Calculated properties

Q: What does r2SCAN+rVV10 give for Nb$_{3}$Ru$_{2}$Mo$_{3}$ in #71?
A: The volume of the conventional unit cell is 253.6 Å³ and the number of atoms in the cell is 16.

Task: estimate the r2SCAN+rVV10 result for NaRuWO$_{6}$ in #11.
Answer: cell volume 422.6 Å³ and number of formula units Z 4

Task: estimate the r2SCAN+U+rVV10 result for NaCu$_{2}$HfCl$_{8}$ in #2.
Answer: unit cell volume (12 atoms) 283.9 Å³

Q: What does r2SCAN meta-GGA give for Au2AgGa in P1?
A: The cell volume (80 atoms) is 1414 Å³.

Task: estimate the r2SCAN+rVV10 result for BaSc2Se4 in Pnma.
Answer: unit cell volume 717.4 Å³, number of formula units Z 4 and volume per atom 25.62 Å³

Q: What does r2SCAN+U give for FeBrF2 in P4/nmm?
A: The unit cell volume (8 atoms) is 161.7 Å³.

Task: estimate the r2SCAN meta-GGA result for TbRh2Si2 in I4/mmm.
Answer: unit cell volume (Z = 2) 162.7 Å³

Q: What does PET-MAD-S 1.6 (machine-learned potential) give for Pt4PdZn5 in P4/mmm?
A: The volume of the conventional unit cell (10 atoms) is 141.1 Å³ and the volume per atom is 14.11 Å³.

Task: estimate the TM result for Y2ScAlS6 in R3.
Answer: volume of the unit cell (hexagonal axes, Z = 3) 645.3 Å³

Q: What does GFN1-xTB (tight binding) give for rock-salt TiC in Fm-3m?
A: The volume of the conventional unit cell is 78.40 Å³ and the number of atoms in the cell is 8.

Task: estimate the HSE06 hybrid DFT result for Li2SiSe3 in Cc.
Answer: volume of the conventional unit cell 550.1 Å³, number of formula units Z 4 and volume per atom 22.92 Å³

Task: estimate the r2SCAN+rVV10 result for KNiPS$_{4}$ in #136.
Answer: volume of the conventional unit cell 717.4 Å³ and number of formula units Z 4

Q: What does SevenNet-l3i5+D3(BJ) (machine-learned potential) give for Sr$_{2}$B$_{4}$SnPbS$_{12}$ in #2?
A: The unit cell volume (20 atoms) is 448.3 Å³.

Task: estimate the DFT (PBEsol) result for TiLi2Al in Fm-3m.
Answer: conventional cell volume 231.2 Å³ and number of atoms in the cell 16

Task: estimate the DFT (PBE) result for Li2AgIn in F-43m.
Answer: unit cell volume (16 atoms) 287.3 Å³ and volume per atom 17.95 Å³

Q: What does DFT (PBE) give for HfNiGe in #216?
A: The unit cell volume is 202.0 Å³ and the number of formula units Z is 4.

Q: What does r2SCAN+rVV10 give for Hf$_{2}$ZrCrN$_{4}$ in #47?
A: The cell volume V (Z = 1) is 88.93 Å³.

Q: What does DFT-LDA give for InLiO in #123?
A: The unit cell volume (Z = 1) is 38.02 Å³.

Task: estimate the optB88-vdW result for half-Heusler ZrIrAs in #216.
Answer: unit-cell volume (Z = 4) 235.2 Å³ and volume per atom 19.60 Å³

Q: What does SevenNet-0 (machine-learned potential) give for CdSc$_{2}$HfO$_{6}$ in #187?
A: The cell volume V (Z = 1) is 136.2 Å³.

Task: estimate the HSE06 hybrid DFT result for LuVNi$_{2}$SnGe in #115.
Answer: unit cell volume 105.7 Å³, number of formula units Z 1 and volume per atom 17.61 Å³

Task: estimate the DFT (PBEsol) result for calcium selenide (CaSe) in #194.
Answer: unit cell volume 123.8 Å³ and number of atoms in the cell 4

Q: What does r2SCAN+rVV10 give for Cs4Ce3USe8 in R-3m?
A: The unit-cell volume (hexagonal axes) is 1670 Å³ and the number of formula units Z is 3.

Task: estimate the r2SCAN meta-GGA result for NaMgRhH6 in P-31c.
Answer: unit cell volume (18 atoms) 188.5 Å³

Task: estimate the DFT (PBEsol) result for MgNb$_{3}$Ir$_{2}$NiIn$_{2}$ in #38.
Answer: volume of the conventional unit cell (Z = 2) 293.7 Å³ and volume per atom 16.31 Å³

Task: estimate the r2SCAN+rVV10 result for MgZnNiPtS$_{4}$ in #25.
Answer: cell volume (Z = 1) 151.4 Å³ and volume per atom 18.92 Å³

Q: What does r2SCAN meta-GGA give for Ca3RuN3 in P63/m?
A: The volume of the unit cell (14 atoms) is 230.3 Å³.

Task: estimate the HSE06+D3(BJ) result for alpha-vanadium(V) oxide.
Answer: unit cell volume (14 atoms) 174.5 Å³

Q: What does r2SCAN meta-GGA give for beta-lithium orthotantalate?
A: The unit cell volume (64 atoms) is 595.2 Å³ and the volume per atom is 9.300 Å³.

Q: What does r2SCAN+rVV10 give for Rb$_{2}$Sr$_{2}$Ca$_{5}$ in #129?
A: The cell volume V (18 atoms) is 1028 Å³.

Q: What does rev-vdW-DF2 give for Sn$_{2}$TiSe$_{6}$ in #162?
A: The volume of the unit cell is 223.6 Å³ and the number of formula units Z is 1.

Task: estimate the DFT (PBEsol) result for TiMnO3 in R3c (remark: not the ground state).
Answer: volume of the unit cell (hexagonal axes, Z = 6) 315.2 Å³ and volume per atom 10.51 Å³